Simulation summary

Task: estimate the r2SCAN+rVV10 result for BaSbO3 (R-3) (gap: HSE06, wavelength: 589, thickness: 500).
Answer: calculated Kane energy of the transition across the least direct gap 3.37 eV